First-principles data

[r2SCAN meta-GGA] Ag₃Al₅Ba₂ [Ibam]: E_above_hull = 59 meV atom⁻¹, cohesive energy = 3.31 eV atom⁻¹, total density of states (TDOS) at EF = 0.46 per eV per atom, γ_band = 10.8 mJ/(mol K²), volumetric mass density = 5.15 g/cm3
[r2SCAN meta-GGA] Co₃Hf₂Sc₂ [R3̄m]: E_above_hull = 152 meV atom⁻¹, cohesive energy = 5.18 eV atom⁻¹, total density of states (TDOS) at EF = 0.46 per eV per atom, γ_band = 7.63 mJ/(mol K²), volumetric mass density = 8.63 g/cm3, formation energy with SOC = -0.194 eV atom⁻¹
[r2SCAN meta-GGA] Ba₂Ga₆PtRu [R3̄m]: E_above_hull = 44 meV atom⁻¹, cohesive energy = 3.89 eV atom⁻¹, total density of states (TDOS) at EF = 0.37 per eV per atom, γ_band = 8.7 mJ/(mol K²), volumetric mass density = 7.37 g/cm3, formation energy with SOC = -0.575 eV atom⁻¹
[r2SCAN meta-GGA] AlTa₈ [I4/mmm]: E_above_hull = 57 meV atom⁻¹, cohesive energy = 7.53 eV atom⁻¹, total density of states (TDOS) at EF = 0.98 per eV per atom, γ_band = 20.88 mJ/(mol K²), volumetric mass density = 15.26 g/cm3, formation energy with SOC = -0.058 eV atom⁻¹
[r2SCAN meta-GGA] Fe₃MoNi₁₂ [P4/mmm]: E_above_hull = 34 meV atom⁻¹, cohesive energy = 4.79 eV atom⁻¹, total density of states (TDOS) at EF = 0.69 per eV per atom, γ_band = 25.9 mJ/(mol K²), volumetric mass density = 9.09 g/cm3
[r2SCAN meta-GGA] As₂BaRhRu [I4̄m2]: E_above_hull = 0.0 meV atom⁻¹, cohesive energy = 4.81 eV atom⁻¹, total density of states (TDOS) at EF = 0.41 per eV per atom, γ_band = 4.85 mJ/(mol K²), volumetric mass density = 7.58 g/cm3
[r2SCAN meta-GGA] Ca₃Pt₂Sn₄ [C2/m]: E_above_hull = 46 meV atom⁻¹, cohesive energy = 4.21 eV atom⁻¹, total density of states (TDOS) at EF = 0.38 per eV per atom, γ_band = 8.10 mJ/(mol K²), volumetric mass density = 7.23 g/cm3, formation energy with SOC = -0.790 eV atom⁻¹
[r2SCAN meta-GGA] BaZnIn2Ge [Imm2]: E_above_hull = 72 meV atom⁻¹, cohesive energy = 2.84 eV atom⁻¹, total density of states (TDOS) at EF = 0.24 per eV per atom, γ_band = 2.80 mJ/(mol K²), volumetric mass density = 6.42 g/cm3